Simulation summary

We ran DFT (PBEsol) on Be3Zn2S3Se2 (R3m, no. 160) and found that its unit-cell volume (hexagonal axes, Z = 3) is 519.5 Å³.
When MgY2Al (Fm-3m, no. 225) is calculated with r2SCAN meta-GGA, the unit-cell volume is 399.3 Å³ and the number of formula units Z is 4.